Calculated properties

tetragonal Pt<sub>9</sub>TaZn<sub>2</sub> [P4/mmm] by DFT (r2SCAN) => volume of the unit cell 180.5 Å³, number of formula units Z 1
monoclinic GaLaO<sub>6</sub>SnSr [Pc] by DFT (r2SCAN) => unit cell volume (20 atoms) 251.0 Å³
La2Ag4MgTl [P4/mmm] by DFT (r2SCAN) => conventional cell volume (8 atoms) 190.2 Å³
monoclinic CaMoO<sub>5</sub>Sr [P2<sub>1</sub>/c] by DFT (r2SCAN) => conventional cell volume (Z = 4) 416.0 Å³
monoclinic As<sub>2</sub>MgO<sub>6</sub> [C2/m] by MACE-MPA-0 (machine-learned potential) => conventional cell volume (Z = 2) 233.1 Å³
cubic strontium titanate by DFT (LDA) => cell volume V (5 atoms) 57.65 Å³, volume per atom 11.53 Å³
tetragonal CrHfN<sub>2</sub> [I4<sub>1</sub>/amd] by SevenNet-l3i5 (machine-learned potential) => cell volume 167.1 Å³, number of formula units Z 4, volume per atom 10.45 Å³
HfRuGe2 [Pbam] by DFT (r2SCAN) => unit cell volume 773.3 Å³, number of formula units Z 12
tetragonal AsBaHg<sub>2</sub>P [P4mm] by PET-OMAD-S (machine-learned potential) => unit cell volume 147.1 Å³, number of atoms in the cell 5
monoclinic AuIn<sub>2</sub>Sn<sub>2</sub> [C2/c] by PET-OMat-S (machine-learned potential) => cell volume 518.1 Å³, number of formula units Z 4, volume per atom 25.90 Å³
hexagonal CInV<sub>2</sub> [P6<sub>3</sub>/mmc] by DFT (PBE) => volume of the conventional unit cell (Z = 2) 107.8 Å³
monoclinic copper(II) hexafluorozirconate (CuZrF<sub>6</sub>) [C2/m] by hybrid DFT (HSE06) (remark: doubtful) => cell volume V 263.6 Å³, number of atoms in the cell 16
NiPd2 [Pnma] by DFT (r2SCAN) => cell volume V (Z = 4) 165.4 Å³
trigonal Br<sub>3</sub>Cl<sub>4</sub>Nb<sub>3</sub>Se [P3m1] by r2SCAN+rVV10 => cell volume (Z = 1) 265.4 Å³, volume per atom 24.13 Å³
tetragonal barium iron tantalate (Ba<sub>2</sub>FeTaO<sub>6</sub>) [P4/mmm] by DFT (PBE) (remark: not the ground state) => unit-cell volume (Z = 1) 138.7 Å³, volume per atom 13.87 Å³
orthorhombic F<sub>4</sub>Li<sub>2</sub>OV [Cmcm] by r2SCAN+U => cell volume 357.1 Å³, number of formula units Z 4, volume per atom 11.16 Å³
rhombohedral AlAs<sub>2</sub>Ga<sub>3</sub>P<sub>2</sub> [R3m] by DFT (r2SCAN) => conventional cell volume (hexagonal axes, 24 atoms) 516.3 Å³
Hf3GeO8 [Pmmm] by DFT (PBEsol) => unit cell volume (Z = 1) 141.5 Å³
tetragonal Lu<sub>2</sub>O<sub>5</sub>Pb<sub>2</sub> [P4/mmm] by hybrid DFT (HSE06) => unit cell volume (9 atoms) 147.2 Å³, volume per atom 16.36 Å³
tetragonal Al<sub>2</sub>Ga<sub>2</sub>InP<sub>5</sub> [I-4m2] by DFT (PBEsol) => conventional cell volume 424.8 Å³, number of formula units Z 2
magnesium aluminate spinel [Fd-3m] by SevenNet-0 (machine-learned potential) => volume of the unit cell 545.5 Å³, number of formula units Z 8
NaLiS2 [P63/mmc] by DFT (r2SCAN) => cell volume V (8 atoms) 155.4 Å³
pyrite-type osmium diselenide by PET-MAD (a learned potential that was trained on r2SCAN), at its own relaxed structure and not DFT's => volume of the unit cell 215.4 Å³, number of formula units Z 4
rhombohedral Au<sub>3</sub>Sc<sub>4</sub> [R-3m] by DFT (PBEsol) => conventional cell volume (hexagonal axes, Z = 3) 435.5 Å³